Within r2SCAN+rVV10 shifted to the HSE06 gap, Ba2LaGaSe5 (Cmc21) is found to have a refractive index in the long-wavelength limit of 2.44, a high-frequency dielectric constant of 5.94, an optical constant n at 589 nm of 2.66, a birefringence in the long-wavelength limit of 0.073, a Δn at 589 nm of 0.148 and a threshold energy for direct absorption of 1 per micrometer of 1.93 eV.
Within r2SCAN+rVV10 shifted to the HSE06 gap, triclinic C44H32 (P-1, #2) is found to have a refractive index in the long-wavelength limit of 2.27, a high-frequency dielectric constant of 5.16, a birefringence in the long-wavelength limit of 1.293, a Δn at 589 nm of 0.937 and a threshold energy for direct absorption of 1 per micrometer of 1.50 eV.
Within r2SCAN+rVV10 shifted to the HSE06 gap, triclinic C16H12N2O4S (P-1, #2) is found to have a refractive index in the long-wavelength limit of 1.89, a high-frequency dielectric constant of 3.58, an optical constant n at 589 nm of 1.98, a birefringence in the long-wavelength limit of 0.593, a Δn at 589 nm of 0.732 and an Abbe number (ν_d) of 12.
Within r2SCAN+U shifted to the HSE06 gap, cubic perovskite AgNiF3 is found to have a refractive index in the long-wavelength limit of 1.68, a high-frequency dielectric constant of 2.83, an optical constant n at 589 nm of 1.71, an Abbe number (ν_d) of 41, a threshold energy for direct absorption of 1 per micrometer of 4.31 eV and a computed absorption onset relative to the band gap of 0.70 eV.